Calculated properties

Crystal & Symmetry & Functional & Result \\
\hline
rock-salt LaS & Fm-3m & PBEsol & unit-cell volume (Z = 4) 195.4 Å³ \\
Ca₄PdO₆ & R3̄c & MACE-MPA-0 (machine-learned potential) & unit-cell volume (hexagonal axes, Z = 6) 863.5 Å³ \\
Mn3Fe2Ge3 & P63/mcm & r2SCAN & unit-cell volume 219.2 Å³; number of formula units Z 2 \\
Cs₂Sn₂Cl₃I₃ & P4̄m2 & PBEsol & unit-cell volume (10 atoms) 403.1 Å³; volume per atom 40.31 Å³ \\